Computed values

formula  space group  theory  remark  result
Co2 N1 Zr8  C2/m  r²SCAN  metallic, and in good metals electrons carry most of the heat  Pugh's ratio B/G 2.14; P-wave velocity V_P 5.17 km/s; speed of sound (transverse waves) 2.77 km/s; average elastic wave velocity v_m 3.10 km/s; Θ_D 346 K; κ_min 0.84 W m-1 K-1
Fe1 Mn4 Ni5  P4/mmm  PET-OMat-S (machine-learned potential)  -  lowest Γ-point phonon frequency excluding acoustic modes (imaginary reported as negative) 74.01 1/cm